Simulation summary

[PET-OMAD-S (machine-learned potential)] orthorhombic silica (SiO2) (space group Cmcm): cell volume V = 905.0 Å³, number of formula units Z = 16
[SevenNet-l3i5 (machine-learned potential)] hexagonal Hf3Nb3GeSi2 (space group P-62m): cell volume V = 163.3 Å³, number of atoms in the cell = 9